Ra3Sn2S7 [P21/c], (001) surface
functional: r2SCAN+rVV10
surface energy: 0.57 J/m^2

Ni2CuSb(110) [Fm-3m], 6.3 Å film
functional: r²SCAN
surface energy: 1.13 J/m^2

AgAu3Bi4O8 [R-3m]
functional: GGA-PBEsol
C13: 97.56 GPa
C33: 203.3 GPa
C44: 6.62 GPa
Poisson's ratio (Voigt–Reuss–Hill average): 0.423
polycrystalline longitudinal sound velocity: 3.638 km s⁻¹
transverse acoustic velocity v_T in polycrystalline form: 1.329 km s⁻¹

VS [Pnma], -0.5% biaxial strain in the (001) plane
functional: PBEsol+DMFT
maximum PM-phase persistent d-shell moment: 0.376 Bohr magnetons
max. instantaneous d moment: 1.876 Bohr magnetons
effective mass enhancement: 1.458